Calculations on the complex formed by Be at the Ga position and an interstitial F atom in GaN with HSE06 (remark: Be_Ga–F_i can rearrange into a lower defect) yield a total magnetic moment in charge state 0 of 0 Bohr magnetons, a total magnetic moment in charge state -1 of 1 Bohr magnetons and a total magnetic moment in charge state -2 of 0 Bohr magnetons.
Calculations on the complex formed by Mg at the Ga position and Sn at the Ga position in beta-Ga2O3 with HSE06 yield a total magnetic moment in charge state +1 of 1 Bohr magnetons and a total magnetic moment in charge state 0 of 0 Bohr magnetons.
Calculations on the complex formed by Si at the Zn position and Sn at the Zn position in ZnO with HSE06 (remark: Si_Zn–Sn_Zn(+4) may not be converged) yield a total magnetic moment in charge state +4 of 0 Bohr magnetons.
Calculations on Al on Mg's site next to a vacancy of O in MgO in Fm-3m with HSE06 yield a total magnetic moment in charge state +3 of 0 Bohr magnetons, a total magnetic moment in charge state +2 of 1 Bohr magnetons and a total magnetic moment in charge state +1 of 0 Bohr magnetons.
Calculations on the complex formed by Sr at the Hf position and Ta at the Hf position in ferroelectric orthorhombic HfO2 with HSE06 (remark: some electrons of Sr_Hf–Ta_Hf(-6) may be the host's own; Sr_Hf–Ta_Hf(-6) may not be converged) yield a total magnetic moment in charge state -6 of 1 Bohr magnetons.
With HSE06, we obtain for O on C's site next to P on C's site in C in Fd-3m a total magnetic moment in charge state +2 of 1 Bohr magnetons, a total magnetic moment in charge state +1 of 0 Bohr magnetons, a total magnetic moment in charge state 0 of 1 Bohr magnetons and a total magnetic moment in charge state -1 of 0 Bohr magnetons.
Calculations on the complex formed by Si at the Y position and Si at the Y position in cubic Y2O3 in Ia-3 with HSE06 (remark: the host may rearrange around Si_Y–Si_Y(+4)) yield a total magnetic moment in charge state +4 of 2 Bohr magnetons.
Calculations on O on S's site in 2H-WS2 in P63/mmc with HSE06 yield a total magnetic moment in charge state 0 of 0 Bohr magnetons.